{"formula": "Fr2TaCl6", "sg": "Fm-3m, no. 225", "xc": "PET-MAD-S 1.6 (machine-learned potential)", "unit-cell volume [Å³]": 1111, "number of atoms in the cell": 36, "volume per atom [Å³]": 30.85}
{"formula": "ScGaO3", "sg": "R3c, no. 161", "xc": "AM05", "unit-cell volume (hexagonal axes) [Å³]": 322.1, "number of atoms in the cell": 30}
{"formula": "AlTaO4", "sg": "I41md", "xc": "DFT-PBEsol", "unit cell volume [Å³]": 247.6, "number of formula units Z": 4, "volume per atom [Å³]": 10.32}
{"formula": "dimorphite (As4S3)", "xc": "r²SCAN0", "cell volume V [Å³]": 825.2, "number of formula units Z": 4}